DFT results

According to r2SCAN+rVV10, MgZrTe3 in P21/m has a cell volume (Z = 16) of 2342 Å³ and a volume per atom of 29.27 Å³. According to PET-OMat-S (machine-learned potential), IrRuCu2Al4 in P3m1 has a cell volume (8 atoms) of 117.8 Å³. At the DFT-r2SCAN level, K4CdP2 in R-3m shows a cell volume (hexagonal axes) of 757.8 Å³ and a number of formula units Z of 3. At the rigid-ion Morse (force field) level, benitoite (BaTiSi3O9) shows a cell volume of 386.0 Å³ and a number of atoms in the cell of 28. At the DFT-HSE06 level, MgAg2SnSe4 in I-42m shows a cell volume (16 atoms) of 442.1 Å³. At the PET-OMat-S (machine-learned potential) level, Cd4SSe3 in Pm shows a cell volume (8 atoms) of 231.5 Å³ and a volume per atom of 28.93 Å³. According to MACE-MPA-0 (machine-learned potential), NbAg7 in Im-3m has a cell volume (Z = 2) of 296.5 Å³. According to DFT-r2SCAN, Hf6Ga2B in P4/mmm has a cell volume (Z = 1) of 171.6 Å³. At the DFT-r2SCAN level, SrPd2P in Pnma shows a cell volume of 300.0 Å³ and a number of atoms in the cell of 16. According to DFT-PBEsol, zinc-blende HgSe in F-43m has a cell volume (Z = 4) of 230.7 Å³ and a volume per atom of 28.83 Å³. At the DFT-r2SCAN level, Y(BF4)3 in P3121 shows a cell volume (Z = 3) of 810.2 Å³ and a volume per atom of 16.88 Å³. At the PBE+D3(BJ) level, CuSnO2 in P4/nmm shows a cell volume of 115.1 Å³, a number of formula units Z of 2 and a volume per atom of 14.38 Å³.